magnesium boronitride (Mg3BN3) (space group P6_3/mmc) by PET-OMat-S (machine-learned potential) → unit cell volume 177.4 Å³, number of atoms in the cell 14, volume per atom 12.67 Å³
AlLiSn5 (space group Imm2) by r²SCAN → cell volume 413.6 Å³, number of formula units Z 2, volume per atom 29.54 Å³